1. TiCo5Al4 (space group P4/mmm): r2SCAN meta-GGA (remark: doubtful) net magnetic moment 0.41 μB/formula unit
2. HfIrGe (space group Pnma): r2SCAN meta-GGA net magnetic moment 0.00 μB/formula unit
3. Ti2VSiP5 (space group P2_12_12_1): r2SCAN+rVV10 net magnetic moment 0.00 μB/formula unit
4. Mn3Si2Te6 (manganese silicon telluride) (space group P-31c): MS0 (remark: not the ground state) net magnetic moment 15.00 μB/formula unit
5. CsAsO2 (cesium metaarsenite) (space group Pbcm): r2SCAN+rVV10 net magnetic moment 0.00 μB/formula unit
6. CrAl (space group Pm-3m): r2SCAN+SOC (remark: not the ground state) net magnetic moment 2.87 μB/formula unit
7. NaVTiO4 (space group Pnma): r2SCAN meta-GGA (remark: other calculations of this phase find no net moment) net magnetic moment 2.00 μB/formula unit
8. Sc6CoTe2 (space group P-62m): r2SCAN+rVV10 (remark: the magnetic order is undecided) net magnetic moment 1.64 μB/formula unit
9. Lu2BiGa3Mo2O12 (space group I4_1/acd): r2SCAN+U (remark: the magnetic order is undecided) net magnetic moment 0.00 μB/formula unit
10. CrAsO4F (space group Pnma): PBE+U (remark: another spin order may be lower) net magnetic moment 2.00 μB/formula unit
11. K2OsO4 (potassium osmate) (space group I4/mmm): DFT (PBE) net magnetic moment 1.15 μB/formula unit
12. BiTiTeO6 (space group P-31c): r2SCAN meta-GGA net magnetic moment 0.00 μB/formula unit